## RbCo2Se2 in I4/mmm
MS-PBEl results
remark: doubtful: it relaxed to a cell whose proportions differ from the given one's by over 8%
magnetic moment per atom: 0.9 μB/atom

## YZr3Co8 in R3m
r2SCAN meta-GGA results
magnetisation μ0M: 0.51 T
P(EF): 6 %

## MgPt7Ge2Bi2 in I4/mmm
r2SCAN meta-GGA results
volume-normalized absorption cross section of a small nanosphere in water (400–700 nm): 14 μm²/μm³
volume-normalized absorption cross section of a small nanosphere in water (700–1350 nm): 4.1 μm²/μm³

## Fe4Pd4Ni in I4/mmm
PET-OMat-S (machine-learned potential) results
frequency of the lowest Γ-point optical mode (negative values denote imaginary frequencies): 101.0 cm^-1

## Rh5Ni in P4/mmm, +2% uniaxial strain along [001]
MACE-MPA-0 (machine-learned potential) results
strain energy: 3.989 meV/atom
uniaxial stress σ (positive in tension): 4.682 GPa

## SrCoCl4 in I41/a
r2SCAN+U+rVV10 results
VB1–VB2 splitting in the spin channel of the VBM: 0.11 eV

## SrAuZn2Si in Imm2
r2SCAN meta-GGA results
density of states at the Fermi energy: 0.32 per eV per atom

## HfVW in Imma
r2SCAN meta-GGA results
average volume of hafnium atoms by Bader partitioning: 15.1 Å³
average volume of vanadium atoms by Bader partitioning: 13.4 Å³
average volume of tungsten atoms by Bader partitioning: 22.8 Å³